{"formula": "CoNiW2As4", "sg": "P-3m1", "xc": "PBEsol", "unit-cell volume [Å³]": 117.9, "number of atoms in the cell": 8}
{"formula": "orthorhombic Ti3Sn2O10", "sg": "Cmm2, no. 35", "xc": "r2SCAN", "unit-cell volume (Z = 4) [Å³]": 665.4}